Simulation summary

formula; space group; method; result
trigonal CsCe2Cl6; No. 162; r2SCAN+U; "unit-cell volume 363.4 Å³; number of atoms in the cell 9; volume per atom 40.38 Å³"
tetragonal PtCu4; No. 139; DFT (r2SCAN); "unit-cell volume 122.5 Å³; number of formula units Z 2"
monoclinic GdLuNi4Al10; No. 12; SevenNet-l3i5 (machine-learned potential); unit-cell volume (32 atoms) 520.0 Å³
indium arsenide (InAs); -; DFT (r2SCAN); "unit-cell volume 228.0 Å³; number of atoms in the cell 8"
ZrGeO4; Cmmm; SevenNet-0 (machine-learned potential); unit-cell volume (Z = 2) 138.0 Å³
monoclinic MgBe2H6; No. 8; r2SCANh; "unit-cell volume 174.1 Å³; number of atoms in the cell 18"
ScPtAg; I4mm; DFT-PBEsol; unit-cell volume (Z = 2) 103.4 Å³
cubic Sr3ZnO; No. 221; MACE-MPA-0 (machine-learned potential); "unit-cell volume 139.5 Å³; number of formula units Z 1"
trigonal CdSb4Te4; No. 164; r2SCAN+rVV10; unit-cell volume (Z = 1) 286.8 Å³
trigonal HfTa3C3Bi2; No. 156; r2SCAN+rVV10; "unit-cell volume 147.7 Å³; number of formula units Z 1"
trigonal SrGe2S3; No. 164; PET-OMat-S (machine-learned potential); "unit-cell volume (6 atoms) 136.9 Å³; volume per atom 22.82 Å³"
cubic ordered Na1.25Li0.75O; No. 215; DFT-PBE; "unit-cell volume 149.6 Å³; number of atoms in the cell 12"
cubic Mn12Ge2SnSi; No. 202; SevenNet-0 (machine-learned potential); "unit-cell volume 766.0 Å³; number of formula units Z 4; volume per atom 11.97 Å³"
orthorhombic Ni2Rh; No. 71; DFT (r2SCAN); "unit-cell volume 70.98 Å³; number of atoms in the cell 6"
orthorhombic Ta2CN; No. 59; PET-OMAD-S (machine-learned potential); unit-cell volume (8 atoms) 85.84 Å³
tetragonal MnIrPt6; No. 139; DFT-PBEsol; "unit-cell volume 235.1 Å³; number of atoms in the cell 16"